DFT-r2SCAN gives PuPdGa in P63/mmc a net spin moment of 0.00 μB per atom. DFT-r2SCAN gives BaRh(PO4)2 in C2/m a net spin moment of 0.08 μB per atom. DFT-r2SCAN gives AuCrO2 in P63/mmc (remark: not the ground state) a net spin moment of 0.75 μB per atom. r²SCAN+U predicts that Li2Ni3SnO8 in C2/m has a net spin moment of 0.14 μB per atom.